r2SCAN+rVV10 predicts that a W(110) coating on lithium niobate-type LiTaO3(10−10) (remark: this method failed a lab check: a work of adhesion's change between two substrates) has an interfacial work of separation of 1.81 J/m^2, an interfacial work of adhesion (bounded above by 2γ of the metal) of 1.81 J/m^2 and a contact angle of 122 degrees. r2SCAN+rVV10 predicts that a Rh(001) coating on β-NaFeO2-type MgSiN2(100) (remark: this method failed its lab check) has an interfacial work of separation of 2.86 J/m^2, an interfacial work of adhesion (bounded above by 2γ of the metal) of 2.86 J/m^2 and a contact angle of 94 degrees. r2SCAN+rVV10 predicts that cubic Ir2P(111) with a rhombohedral Bi4Se3(0001) overlayer has an interfacial work of separation of 1.41 J/m^2, a shortest interatomic distance across the interface of 2.42 angstrom and a ΔΦ (Bi4Se3 relative to Ir2P) of 0.326 eV. r2SCAN+rVV10 predicts that cubic ZnTe(100) with a cubic Rh(100) overlayer (remark: this method failed a lab check: work of separation) has an interfacial work of separation of 2.74 J/m^2. r2SCAN+rVV10 gives tetragonal CuInSe2(101) with a tetragonal ZnGeAs2(101) overlayer, lattice match 2 an interfacial work of separation of 0.72 J/m^2, a shortest interatomic distance across the interface of 2.48 angstrom and a potential energy step across the interfacial dipole layer of -0.09 eV. r2SCAN+rVV10 predicts that Au(001) on ZrO2(001) (baddeleyite structure) (remark: this method failed a lab check: a work of adhesion's change between two substrates) has an interfacial work of separation of 0.79 J/m^2, an interfacial work of adhesion (bounded above by 2γ of the metal) of 0.79 J/m^2 and a contact angle of 116 degrees. r2SCAN+rVV10 predicts that trigonal CaCd2Sb2(0001) with a hexagonal HfB2(0001) overlayer (remark: this method failed a lab check: work of separation) has an interfacial work of separation of 2.36 J/m^2. r2SCAN+rVV10 predicts that C2/c ZrMo2O8(001) on Cmc21 Sr2Nb2O7(010) has an interfacial work of separation of 0.96 J/m^2, a shortest interatomic distance across the interface of 2.06 angstrom and a dipole potential step across the interface of 0.83 eV.